Crystal & Symmetry & Functional & Result \\
\hline
FeNa$_4$I$_6$F & F-43m & r2SCAN+U+rVV10 & nearest neighbours (Na–F) 2.18 Å; nearest neighbours (Fe–I) 2.80 Å \\
ordered Cd$_{0.5}$Zn$_{0.5}$Te$_{0.75}$Se$_{0.25}$ & C2 & r2SCAN+rVV10 & nearest neighbours (Zn–Se) 2.46 Å; nearest neighbours (Zn–Te) 2.63 Å; nearest neighbours (Cd–Se) 2.67 Å \\
Lu$_2$CuS$_2$O$_{14}$Te$_2$ & P-1 & r2SCAN+U & nearest neighbours (S–O) 1.46 Å; nearest neighbours (Te–O) 1.88 Å; nearest neighbours (Cu–O) 1.95 Å; nearest neighbours (Lu–O) 2.21 Å \\
C5H16Cl2MgO9P2 & P-1 & r2SCAN+rVV10 & nearest neighbours (H–O) 0.97 Å; nearest neighbours (H–C) 1.09 Å; nearest neighbours (C–O) 1.45 Å; nearest neighbours (P–O) 1.49 Å; nearest neighbours (C–Cl) 1.79 Å; nearest neighbours (Mg–O) 2.02 Å \\
antiperovskite InCo$_3$N & - & DFT-r2SCAN & nearest neighbours (Co–N) 1.91 Å; nearest neighbours (Co–In) 2.70 Å \\
BaNb2F12 & P1 & DFT-r2SCAN & nearest neighbours (Nb–F) 1.85 Å; nearest neighbours (Ba–F) 2.67 Å \\
Zn$_2$IrTi & P2$_1$/m & DFT-r2SCAN & nearest neighbours (Zn–Zn) 2.49 Å; nearest neighbours (Ti–Ir) 2.59 Å \\
Ir$_5$V$_4$Nb & P4/mmm & DFT-r2SCAN & nearest neighbours (V–Ir) 2.60 Å; nearest neighbours (Nb–Nb) 2.78 Å \\
Au$_6$PtMg$_5$ & Immm & DFT-r2SCAN & nearest neighbours (Mg–Au) 2.72 Å; nearest neighbours (Pt–Au) 2.89 Å \\
Li$_4$HP$_5$O$_{15}$ & P-1 & DFT-r2SCAN & nearest neighbours (H–O) 1.05 Å; nearest neighbours (P–O) 1.48 Å; nearest neighbours (Li–O) 1.89 Å \\
La3BiO4Cl4 & Amm2 & DFT-r2SCAN & nearest neighbours (Bi–O) 2.24 Å; nearest neighbours (La–O) 2.38 Å; nearest neighbours (La–Cl) 3.11 Å \\
Cm$_2$O$_2$S & P-3m1 & DFT-r2SCAN & nearest neighbours (Cm–O) 2.34 Å; nearest neighbours (Cm–S) 2.94 Å \\
Zn$_9$Pd$_3$Sr & C2/m & DFT-r2SCAN & nearest neighbours (Zn–Zn) 2.55 Å; nearest neighbours (Pd–Zn) 2.59 Å; nearest neighbours (Sr–Zn) 3.15 Å \\
MoV$_2$Hf & Immm & DFT-r2SCAN & nearest neighbours (V–Mo) 2.58 Å; nearest neighbours (Hf–Mo) 2.82 Å \\
LuSeAt & Pmmn & r2SCAN+rVV10 & nearest neighbours (Lu–Se) 2.77 Å; nearest neighbours (Lu–At) 3.06 Å \\
Ag$_4$Sc$_3$Ge$_2$Si$_2$ & Immm & DFT-r2SCAN & nearest neighbours (Ag–Ge) 2.54 Å; nearest neighbours (Ag–Si) 2.55 Å; nearest neighbours (Sc–Ge) 2.96 Å; nearest neighbours (Sc–Si) 2.98 Å \\
Ti$_4$GaTe$_8$ & F-43m & r2SCAN+rVV10 & nearest neighbours (Ga–Te) 2.63 Å; nearest neighbours (Ti–Te) 2.71 Å \\
Sn$_3$IrNb$_{12}$ & Pmmm & DFT-r2SCAN & nearest neighbours (Nb–Nb) 2.46 Å; nearest neighbours (Nb–Ir) 2.87 Å; nearest neighbours (Nb–Sn) 2.91 Å \\
Ca2Zn4GaGe3 & P-4m2 & DFT-r2SCAN & nearest neighbours (Zn–Ge) 2.42 Å; nearest neighbours (Zn–Ga) 2.56 Å; nearest neighbours (Ca–Ge) 3.19 Å \\
ordered RuI$_{1.5}$Cl$_{1.5}$ & Pm & r2SCAN+rVV10 & nearest neighbours (Ru–Cl) 2.33 Å; nearest neighbours (Ru–I) 2.65 Å \\
PuS2Br2 & C2/m & r2SCAN+rVV10 & nearest neighbours (S–S) 2.04 Å; nearest neighbours (Pu–S) 2.75 Å; nearest neighbours (Pu–Br) 2.86 Å \\
C$_{16}$H$_{20}$Cu$_2$MgN$_2$O$_{22}$ & P-1 & r2SCAN+rVV10 & nearest neighbours (H–O) 0.97 Å; nearest neighbours (H–C) 1.08 Å; nearest neighbours (N–O) 1.23 Å; nearest neighbours (C–O) 1.25 Å; nearest neighbours (C–C) 1.38 Å; nearest neighbours (Cu–O) 1.88 Å \\
V$_2$Gd$_2$O$_7$ & Fd-3m & DFT-r2SCAN & nearest neighbours (V–O) 1.95 Å; nearest neighbours (Gd–O) 2.18 Å \\
Ag3CuF8 & R-3m & DFT-r2SCAN & nearest neighbours (Cu–F) 1.91 Å; nearest neighbours (Ag–F) 2.16 Å \\